First-principles data

formula	space group	method	result
Ti3ZnGa2	#123	r²SCAN	shear modulus 73.4 GPa; modulus of elasticity 183 GPa; Poisson's ratio 0.25; calculated density 6.23 g cm⁻³; K 122 GPa; universal anisotropic index 0.91
Sc2Fe3Si	#194	GGA-PBEsol	shear modulus 90 GPa; modulus of elasticity 225 GPa